Calculations on Ba₄In₂Mg [R-3m, no. 166] with r²SCAN yield a unit-cell volume (hexagonal axes, Z = 3) of 929.0 Å³ and a volume per atom of 44.24 Å³.
Calculations on BeCd₃S₂Se₂ [R3m, no. 160] with r²SCAN yield a cell volume (hexagonal axes) of 582.5 Å³, a number of atoms in the cell of 24 and a volume per atom of 24.27 Å³.
Calculations on ordered Ta₀.₇₅Nb₀.₂₅Ru [Pmmm, no. 47] with GGA-PBEsol yield a volume of the conventional unit cell (8 atoms) of 124.2 Å³ and a volume per atom of 15.52 Å³.
With GGA-PBEsol, we obtain for Bi₂LiPZn₄ [P4/mmm, no. 123] a unit cell volume (8 atoms) of 211.9 Å³ and a volume per atom of 26.48 Å³.
With r²SCAN, we obtain for FeIr2 [P-3m1] a cell volume V of 40.80 Å³ and a number of formula units Z of 1.
Calculations on half-Heusler LiCdP [F-43m] with PBE+D3 yield a unit-cell volume (12 atoms) of 221.0 Å³.
Calculations on Fe₂O₈Te₃ [C2/c, no. 15] with PBE+U yield a unit cell volume (52 atoms) of 821.1 Å³.
Calculations on Al2CGe [P63/mmc] with r²SCAN yield a unit cell volume (Z = 2) of 104.9 Å³ and a volume per atom of 13.11 Å³.